Calculated properties

crystal & symmetry & method & remark & magnetic moment per formula unit [μB] \\
\hline
Tl$_2$Ca$_{11}$Co$_3$(SeO$_3$)$_{16}$ & C2, monoclinic & r2SCAN+U & the magnetic order is undecided & 9.00 \\
TiAl$_5$ & P6$_3$22, hexagonal & MS2 & - & 1.01 \\
LiPtTe & F$\bar{4}$3m, cubic & r²SCAN & - & 0.00 \\
HfFe & Pm$\bar{3}$m, cubic & r²SCAN & - & 0.00 \\
Fe(SCN)2 & C2/m & r2SCAN+rVV10 & - & 0.00 \\
MgRuB & Fddd, orthorhombic & r²SCAN & - & 0.00 \\
Ca$_2$Mg$_2$ZrSi$_3$O$_{12}$ & I4$_1$/acd, tetragonal & r²SCAN & - & 0.00 \\
SrCaLu$_2$O$_5$ & Pbam, orthorhombic & r²SCAN & - & 0.00 \\
RuCo$_4$Ni$_3$ & Pmm2, orthorhombic & BLYP & another spin order may be lower & 7.07 \\
Gd2O2(SeO4) & C2/c & r²SCAN & - & 0.00 \\
tetragonal CeC$_2$ & I4/mmm, tetragonal & HSE & in its own antiferromagnetic order & 0.00 \\
MgGa$_2$GeN$_4$ & I$\bar{4}$2m, tetragonal & r²SCAN & - & 0.00 \\
Ca$_2$HfO$_4$ & Pbam, orthorhombic & HSE & - & 0.00 \\
HfNb2MoO6 & R3 & r²SCAN & doubtful: two programs disagree under PBEsol; another spin order may be lower & 2.0 \\
Sr2AmTaO6 & P21/c & r²SCAN & - & 6.0 \\
TlBiHf$_2$O$_6$ & Pmc2$_1$, orthorhombic & r²SCAN & - & 0.00 \\